Simulation summary

- trigonal antimony sesquioxide (P3̄m1, no. 164): AM05 unit cell volume (5 atoms) 71.39 Å³
- tetragonal BaSrTe₂ (P4/mmm, no. 123): WC cell volume V 157.4 Å³, number of formula units Z 1
- NbPd2Pt (I4/mmm): DFT-r2SCAN unit cell volume 123.3 Å³, number of atoms in the cell 8
- CaAuGa (Pnma): DFT-r2SCAN unit cell volume 254.4 Å³, number of atoms in the cell 12
- monoclinic Bi₃SbTe₆ (P2₁/m, no. 11): DFT-HSE06 unit-cell volume 730.0 Å³, number of formula units Z 2
- monoclinic Ti₂NbVO₈ (P2/m, no. 10): DFT-r2SCAN unit cell volume 129.8 Å³, number of formula units Z 1
- monoclinic lutetium orthotantalate (P2/c, no. 13): rev-vdW-DF2 unit cell volume 144.1 Å³, number of formula units Z 2
- tetragonal Ba₂STe (P4/mmm, no. 123): DFT-PBEsol unit cell volume 149.2 Å³, number of formula units Z 1
- tetragonal La₃SiTe₂ (I4/mmm, no. 139): r²SCAN+rVV10 conventional cell volume (12 atoms) 393.6 Å³
- orthorhombic PbBiO₂Cl (Cmmm, no. 65): r²SCAN+rVV10 unit-cell volume 385.8 Å³, number of formula units Z 4
- C15 ZrFe₂: PBE+D3 unit cell volume 336.5 Å³, number of formula units Z 8
- cubic thorium disilicide (Fm3̄m, no. 225): PET-OMat-S (machine-learned potential) unit cell volume 314.5 Å³, number of formula units Z 4